DFT results

According to r²SCAN0, Ca₁₅AgO₁₆ (C2/m, No. 12) (remark: the magnetic order is undecided) has a total spin moment per formula unit of 1.00 μB.

According to r²SCAN, SrPtZn4 (P-6m2) has a total spin moment per formula unit of 0.00 μB.

According to r²SCAN, Pr₂Ir₃Ge₅ (Ibam, No. 72) (remark: 4f moments left out) has a total spin moment per formula unit of 0.00 μB.

At the PBE level, HfCoSi (F-43m, No. 216) (remark: another spin order may be lower) shows a total spin moment per formula unit of 0.83 μB.

At the r²SCAN+U+rVV10 level, Cs2CdVBr6 (Fm-3m) shows a total spin moment per formula unit of 0.00 μB.

According to r²SCAN+U+rVV10, Cu₂SO₄ (I4₁/amd, No. 141) has a total spin moment per formula unit of 0.00 μB.

According to PBE, Ba₂FeTaO₆ (P4/mmm, No. 123) (remark: not the ground state) has a total spin moment per formula unit of 4.28 μB.

According to optB86b-vdW, W₂MoTe₆ (Cmcm, No. 63) has a total spin moment per formula unit of 0.00 μB.

At the PBE+U level, CaV₂F₈ (I4/mmm, No. 139) (remark: another spin order may be lower) shows a total spin moment per formula unit of 4.00 μB.

At the r²SCAN+rVV10 level, WRh₃As₅ (Pnma, No. 62) shows a total spin moment per formula unit of 0.00 μB.

According to PBEsol, EuC2 (C2/c) (remark: other calculations of this phase find no net moment) has a total spin moment per formula unit of 6.77 μB.

According to r²SCAN+rVV10, PbTiO₄ (P4/n, No. 85) has a total spin moment per formula unit of 0.00 μB.

According to r²SCAN, Rb₃CrV₂O₈ (P-3m1, No. 164) has a total spin moment per formula unit of 0.00 μB.

At the PBE level, TbNiGa₂ (Cmcm, No. 63) (remark: 4f moments left out) shows a total spin moment per formula unit of 0.00 μB.

At the r²SCAN level, Li₂BeSiC₂ (I-42d, No. 122) shows a total spin moment per formula unit of 0.00 μB.

According to LDA, RbNaRuF₆ (P312, No. 149) (remark: another spin order may be lower) has a total spin moment per formula unit of 2.00 μB.

According to r²SCAN+rVV10, FePt₅I₁₂ (I-4m2, No. 119) has a total spin moment per formula unit of 0.00 μB.

At the r²SCAN level, Sc6Nb3C8 (P1) shows a total spin moment per formula unit of 0.91 μB.

At the r²SCAN level, Mg₅Hf₇Zr₂N₁₄ (C2/m, No. 12) shows a total spin moment per formula unit of 0.00 μB.

According to r²SCAN, NaLuHg2F6 (Cmcm) has a total spin moment per formula unit of 0.00 μB.

According to r²SCAN, TiTa5 (Cmmm) has a total spin moment per formula unit of 0.00 μB.

According to PBE, V₃GaO₆ (R3, No. 146) (remark: another spin order may be lower) has a total spin moment per formula unit of 2.0 μB.

At the r²SCAN level, Y₂CoSi₂ (C2/m, No. 12) shows a total spin moment per formula unit of 1.32 μB.

At the r²SCAN level, LuMnSi (Pnma, No. 62) shows a total spin moment per formula unit of 0.00 μB.

At the HSE06 level, FeRh4ZnSn2 (P4/mmm) (remark: not the ground state) shows a total spin moment per formula unit of 4.20 μB.

According to r²SCAN, MgBeO₂ (I-42d, No. 122) has a total spin moment per formula unit of 0.00 μB.

At the r²SCAN+rVV10 level, RbMo2Br4Cl3 (P2/c) shows a total spin moment per formula unit of 0.00 μB.

At the r²SCAN+U level, Li₂FeCl₄ (Imma, No. 74) shows a total spin moment per formula unit of 0.00 μB.

According to PBEsol, CaMnFeAs₂ (I-4m2, No. 119) (remark: other calculations of this phase find no net moment) has a total spin moment per formula unit of 2.51 μB.

According to r²SCAN, LiMnCuGa (F-43m, No. 216) has a total spin moment per formula unit of 4.02 μB.

According to r²SCAN+D3, CaAlTeBr₃ (P3m1, No. 156) has a total spin moment per formula unit of 0.00 μB.

At the r²SCAN level, Nb₂Mo₂Co₃NiSi₄ (P1, No. 1) shows a total spin moment per formula unit of 0.00 μB.